Simulation summary

Within strained cells' stresses (r2SCAN+rVV10), palladium disulfide in C2/c, #15 (temperature: 600, carriers: electrons, doping: 19) is found to have an AMSET input longitudinal modulus of 120 GPa.
Within strained cells' stresses (r2SCAN), BeAl$_{2}$S$_{4}$ in I$\bar{4}$, #82 (temperature: 600, bands: hse06, carriers: holes, doping: 19) is found to have an AMSET input longitudinal modulus of 113 GPa.
Within strained cells' stresses (r2SCAN), Hg$_{3}$Zn$_{4}$Se$_{7}$ in P6$_{3}$, #173 (temperature: 900, bands: hse06, carriers: electrons, doping: 19) is found to have an AMSET input longitudinal modulus of 86 GPa.
Cd$_{2}$Sn$_{2}$SbP$_{3}$ in C2, #5 was studied in strained cells' stresses (r2SCAN+rVV10), where its AMSET input longitudinal modulus equals 97 GPa.